First-principles data

Compound; Symmetry; Method; Remark; Average high-frequency dielectric constant; n_∞ (orientational average)
GeO₆Zr₂; Cm; r²SCAN; -; 4.303; 2.074
ordered K₀.₅Rb₀.₅MgSb; P4mm; GGA-PBEsol; doubtful; 7.718; 2.778
Hf2SnGeO8; C222; r²SCAN+D3(BJ); -; 3.866; 1.966
half-Heusler HfIrSb; F4̄3m; GGA-PBEsol; doubtful; 15.83; 3.979